DFT results

compound & space group & method & remark & result \\
\hline
Ag$_3$BaO$_6$Sr$_2$ & C2/m, No. 12 & LDA & - & unit cell volume (Z = 2) 351.6 Å³ \\
cobalt & Fm$\bar{3}$m, No. 225 & PBE & - & unit cell volume (4 atoms) 43.58 Å³ \\
PdZn$_7$ & Fm$\bar{3}$m, No. 225 & PBEsol & - & unit cell volume (32 atoms) 440.6 Å³ \\
BaCaF2 & R-3m & r²SCAN & - & unit cell volume (hexagonal axes) 315.8 Å³; number of formula units Z 3 \\
LiSe$_2$Zr & P$\bar{3}$m1, No. 164 & PBEsol & - & unit cell volume 77.52 Å³; number of formula units Z 1 \\
Bi$_8$CuGa$_{16}$S$_{31}$ & P1, No. 1 & r²SCAN & - & unit cell volume 1393 Å³; number of formula units Z 1 \\
CuMn$_2$S$_4$Sn & I$\bar{4}$2m, No. 121 & PBEsol & - & unit cell volume (Z = 2) 326.3 Å³ \\
tetragonal strontium titanate & I4/mcm, No. 140 & rigid-ion Morse (force field) & doubtful & unit cell volume (20 atoms) 241.4 Å³ \\
CdHgSe2 & P-4m2 & r²SCAN & - & unit cell volume 234.4 Å³; number of atoms in the cell 8 \\
Mn2Fe2Ni7Pt5 & I-42m & PBE & - & unit cell volume (32 atoms) 414.7 Å³ \\
Ti8OsCu2Te & P-1 & HSE06+D3 & - & unit cell volume 181.1 Å³; number of formula units Z 1 \\
CSi$_3$Sn$_4$ & P3m1, No. 156 & MACE-MPA-0 (machine-learned potential) & - & unit cell volume 197.7 Å³; number of formula units Z 1 \\